We ran r²SCAN+rVV10 on NdSi3O [P-3m1] and found that its volume is 19.5 Å³/atom. When cubic NbEuBa<sub>2</sub>O<sub>6</sub> [Fm-3m] is calculated with r2SCAN, the mean electron effective mass is 6.50 m_e. We ran r²SCAN+U on monoclinic HfCr<sub>2</sub>Sr<sub>3</sub>O<sub>9</sub> [C2] and found that its elastic constant (C46) is -5.3 GPa. When tetragonal Hf<sub>2</sub>NiN<sub>2</sub> [I4/mmm] is calculated with r2SCAN, the colour CIELAB (L*) is 64, the colour CIELAB (a*) is 3, the colour CIELAB (b*) is 5 and the colour CIELAB (C*) is 6. We ran r2SCAN on tetragonal Ni<sub>2</sub>TiHfGe<sub>4</sub> [P4mm] and found that its magnetisation is 0.11 T and its spin polarisation at Fermi level is 10 %. We ran r²SCAN+rVV10 shifted to the HSE06 gap on monoclinic UCeNa<sub>2</sub>Se<sub>4</sub> [P2/m] and found that its calculated onset above band gap is 0.03 eV, its onset of direct absorption at 10 per μm is 1.45 eV, its direct absorption at 589 nm is 10 per μm and its efficiency of an ideal solar cell 0.5 μm thick by direct absorption is 32.1 %. We ran r²SCAN+rVV10 on orthorhombic Cu<sub>2</sub>Cs<sub>3</sub>Br<sub>5</sub> [Pnma] and found that its vibrational free energy (50 K) is 13 meV/atom, its vibrational free energy (100 K) is 2 meV/atom, its vibrational free energy (200 K) is -36 meV/atom, its vibrational free energy (298 K) is -85 meV/atom, its vibrational free energy (600 K) is -280 meV/atom and its vibrational free energy (1000 K) is -599 meV/atom. We ran r2SCAN on WMoNiAl [F-43m] (on the lattice of TaMoNiAl) (remark: without LO-TO splitting) and found that its highest zone-center phonon frequency is 298 cm-1. We ran r2SCAN on V8Mo [I4/mmm] and found that its log moment slope with log volume is 16.2 and its hydrostatic bulk modulus is 147 GPa. We ran r2SCAN on monoclinic Zn<sub>3</sub>Rh<sub>2</sub>La<sub>2</sub> [C2/m] and found that its elastic constant (C11) is 136 GPa, its elastic constant (C12) is 72.6 GPa, its elastic constant (C13) is 68.2 GPa, its elastic constant (C22) is 138 GPa, its elastic constant (C23) is 83.4 GPa and its elastic constant (C33) is 104 GPa. We ran r2SCAN on hexagonal In<sub>3</sub>Mg<sub>2</sub>Sr [P6<sub>3</sub>/mmc] and found that its width of hyperbolic range is 0.00 eV and its mean interband ε2 from 800 to 2500 nm is 67. When tetragonal Ru<sub>5</sub>V<sub>2</sub>SiB<sub>2</sub> [P4/mbm] is calculated with r2SCAN, the Curie Weiss temperature is 150 K. We ran r2SCAN on ZrAg3In [Cmcm] and found that its colour CIELAB (L*) is 77, its colour CIELAB (a*) is -1, its colour CIELAB (b*) is 5 and its colour CIELAB (C*) is 5. We ran PBEsol on tetragonal Pd<sub>4</sub>Nb [I4/m] (-1.5% biaxial strain in the (001) plane, other dimensions held) (remark: without LO-TO splitting) and found that its highest zone-center phonon frequency is 217 cm-1. When rhombohedral In<sub>3</sub>Cu<sub>8</sub>Y [R3m] is calculated with r2SCAN, the field gradient Vzz (Y) is -2.50 ×10²¹ V/m² and the field gradient's asymmetry (Y) is 0.00. When Cs3AlP2 [P21/c] is calculated with r²SCAN+rVV10 shifted to the HSE06 gap, the refractive index at long wavelengths is 2.32, the electronic permittivity is 5.37, the refractive index at 589 nm is 2.66, the birefringence at long wavelengths is 0.241, the birefringence at 589 nm is 0.440 and the onset of direct absorption at 1 per μm is 2.13 eV. We ran optB88-vdW on In5AlAs6 [P3m1] and found that its calculated band gap is 0.00 eV. We ran r²SCAN+rVV10 on Rh<sub>2</sub>O<sub>3</sub> (001) (Pbcn) covered by Al (111) (Fm-3m) (remark: this method failed a lab check: work of separation) and found that its work of separation is 4.11 J/m². We ran r2SCAN on orthorhombic EuSeO<sub>3</sub>Cl [Pnma] and found that its electron mass (along c) is 45 m_e. We ran r²SCAN with HSE06 band edges on an interstitial hydrogen atom (H<sub>i</sub>) in cubic Mg<sub>6</sub>GeO<sub>8</sub> [Fm-3m] (in the growth that favours it most) (remark: further charges may be stable) and found that its formation energy with Fermi level in mid gap is 0.81 eV. When orthorhombic Zn<sub>3</sub>La<sub>3</sub>Ge<sub>2</sub> [Cmcm] is calculated with r2SCAN, the resistivity times mean free path along worst axis is 53.4 ×10⁻¹⁶ Ω m². When the 99Ru Mössbauer parameters of orthorhombic Ru<sub>2</sub>NiSc<sub>6</sub> [Fmmm] is calculated with r2SCAN, the isomer shift against Ru metal (Ru) is 0.10 mm/s, the quadrupole coupling (Ru) is 0.28 mm/s, the field gradient Vzz (Ru) is 3.63 ×10²¹ V/m² and the field gradient's asymmetry (Ru) is 0.08. When KCaCuH4 [P21/m] is calculated with r2SCAN, the energy above hull is 0.0 meV/atom, the cohesive energy is 2.73 eV/atom and the density is 2.40 g/cm³. When rhombohedral In<sub>3</sub>Te<sub>2</sub> (0001) [R-3m] is calculated with r²SCAN+rVV10, the surface energy is 0.39 J/m2.